Computed values

LDA gives ZnO (sheared by +1.5% between the [11-20] and [1-100] axes) a me* of 0.15 m0. Measurements on unstrained ZnO (P63mc) find an electron mass of 0.28 m_e (density-of-states).

r2SCAN predicts that Sr3Au2Ge2 [C2/m] has a volume per atom of 28 A^3/atom.

r2SCAN predicts that Ca10AlTi8TaSi10O50 [P-1] has a silicon 3p occupation number per atom of 0.9, a VBM-referenced center of mass of the occupied Si 3p partial DOS of -4.16 eV, an oxygen 2p occupation number per atom of 5.1 and a VBM-referenced center of mass of the occupied O 2p partial DOS of -2.42 eV.

HSE06 predicts that the (101) surface plane of La2Au2Al [P4/mbm] (10.8 Å slab) has an E_vac − EF of 2.8 eV.

r2SCAN gives NiRhCuIn [F-43m] a formation enthalpy of -0.1 eV/atom.

r2SCAN predicts that ZnGa7 [Fm-3m] has a zz component of the Zn electric-field-gradient tensor in its principal axis system of 0.00 ×10²¹ V/m².

r2SCAN gives PaTiO4 [P2/c] an average spin moment per Ti atom including induced moments of 1 Bohr magnetons.

r2SCAN gives HfNbMn4 [F-43m] an optical absorption per unit volume of a small spherical particle in water between 400 and 700 nm of 12 μm²/μm³ and an optical absorption per unit volume of a small spherical particle in water between 700 and 1350 nm of 3.8 μm²/μm³.

TM gives MgHfYAg [P4mm] a mean density of states in a window of roughly ±0.2 eV centred on EF of 1.091 states/eV per atom and an average vF of 2.659 10⁵ m/s.

r²SCAN + spin-orbit coupling gives K2NbO2F3 [Pnma] an energy separation of the spin-split valence bands of 0.00 meV, a valence-band spin-splitting constant of 0.00 eV Å, a CB spin splitting of 0.00 meV and a linear spin-splitting coefficient of the conduction band of 0.00 eV Å.

r2SCAN gives TiCuIn [P6_3/mmc] a bare plasma frequency ωpl of 3.09 eV, a √⟨v_F²⟩ of 2.91 ×10⁵ m/s, a product of resistivity and mean free path of 16.2 ×10⁻¹⁶ Ω m², a min. plasma freq. of 2.25 eV, a plasma frequency along the direction where it is highest of 4.32 eV and a resistivity × MFP along the best axis of 8.87 ×10⁻¹⁶ Ω m².

r²SCAN's bands fitted to HSE06's (with spin-orbit coupling) gives chalcopyrite AgInS2 (temperature: 600, bands: hse06, doping: 19) an Eg used (HSE06+SOC, < 0 for band overlap) of 1.49 eV.

r2SCAN predicts that the (001) surface plane of ZrFeCo [Imma] has a surface energy σ of 2.4 J m-2.

HSE06 gives substitutional K on the Ba site (KBa) in BaGa(BO3)F2 [P6_3/m] (remark: further charges may be stable) a (1-/0) charge transition level above the VBM of 0.65 eV and a (1-/0) charge transition level below the CBM of 6.56 eV.

r2SCAN predicts that Ru-99 Moessbauer spectrometry of RuOF3 [P2_12_12_1] has an isomeric shift of ruthenium referred to Ru metal of 0.02 mm/s, an electric quadrupole interaction parameter eQV_zz for ruthenium of -0.75 mm/s, a zz component of the Ru electric-field-gradient tensor in its principal axis system of -9.63 ×10²¹ V/m² and a Ru-site field-gradient asymmetry parameter of 0.79.

r²SCAN+rVV10 gives InSiPS [R3m] a volume per atom of 23 A^3/atom.